Q: What does r²SCAN+U give for NaCrP2O7 in P21/c?
A: The elastic stiffness C44 is 93.1 GPa, the elastic stiffness C55 is 45.4 GPa, the elastic stiffness C66 is 63.1 GPa, the elastic stiffness C15 is -5.8 GPa, the elastic stiffness C25 is -10.8 GPa and the elastic stiffness C35 is 2.4 GPa.

Q: What does HSE06 give for ScZr2N2 in Immm (remark: doubtful: it includes the strain energy of another functional's geometry)?
A: The formation energy is -1.54 eV per atom.

Q: What does r²SCAN give for BaMnPF in P4/nmm?
A: The shortest Mn–P bond length is 2.48 Å and the shortest Ba–F bond length is 2.62 Å.

Q: What does r²SCAN+rVV10 give for CsBaVS4 in Pnma (evaluated at temperature T = 300 K)?
A: The cubic force at classical thermal amplitudes (% of harmonic) is 18, the % of heat-carrying phonon scattering from 4ph processes is 17 and the percentage of lattice thermal conductivity from wave-like tunnelling is 21.

Task: estimate the MACE-MPA-0 (machine-learned potential) result for BiSeO in I4/mmm (under an applied pressure of 4 GPa).
Answer: cell volume per atom 20.2 Å3/atom

Task: estimate the r²SCAN+rVV10 with HSE06 band edges result for a tin-on-indium substitution in In2GaF5 in C2/c (remark: further charges may be stable).
Answer: full width at half maximum of the emission band at room temperature for hole capture at charge 0 0.58 eV

Q: What does r²SCAN+rVV10 give for Ba7AgSb2O2 in I4/mmm?
A: The calculated band gap Eg is 0.00 eV.

Task: estimate the r²SCAN result for TiMnAl in P3m1.
Answer: maximum local magnetic moment 3.40 μB, μ0M 0.49 T and absolute value of the spin polarization at EF 13 %

Q: What does r²SCAN give for a (001) slab of tetragonal W5Si3?
A: The specific surface energy is 2.43 J m-2.

Task: estimate the r²SCAN result for Sr6TiO8 in Fm-3m (at 300 K).
Answer: lattice component of thermal conductivity (κl) 3.9 W/m·K, κL (isotopically pure) 3.9 W/m·K, polycrystalline lattice thermal conductivity (100 nm grain size) 2.7 W/m·K, phonon thermal diffusivity Dph 1.8 mm²/s, isochoric volumetric heat capacity 2.12 MJ/(m³ K) and mode-heat-capacity-weighted average anharmonic linewidth as a percentage of frequency 3.5

Q: What does PET-OMAD-S (machine-learned potential) give for KGeH3 in R3m?
A: The lowest zone-centre optic mode frequency (negative when imaginary) is 38.33 cm^-1.

Task: estimate the r²SCAN result for TiPdPtIn in F-43m.
Answer: bare intraband plasma frequency ħω_p 3.93 eV, lowest plasmon energy ħω_pl 12.64 eV, total solar absorptance of an opaque surface 47 %, T_lum (film thickness 10 nm) 31 % and average imaginary part of the interband relative permittivity (800–2500 nm) 34